First-principles data

1. C20H28CuNa2O26 [C2/m, monoclinic]: r²SCAN+rVV10 mass per unit volume 1.86 g/cc
2. Ga4AlP2As3 [R3m, rhombohedral], +1.5% biaxial strain in the (0001) plane: PBEsol (remark: without LO-TO splitting) highest phonon wavenumber at q = 0 (without LO–TO splitting) 399 cm^-1
3. iron palladium oxide (Fe2PdO5) [C2/c, monoclinic]: r²SCAN+U ratio of bulk to shear moduli (K/G) 2.49, v_l 7.22 km/s, shear wave velocity 3.69 km/s, average acoustic velocity 4.14 km/s, characteristic Debye temperature Θ 561 K, glass limit of κ_lat 1.7 W/(m·K)
4. strontium cobalt tantalum oxide (Sr2CoTaO6) [Fm-3m, cubic], Li_Sr, in the growth that favours it most: r²SCAN with HSE06 band edges (remark: further charges may be stable) midgap formation energy 1.80 eV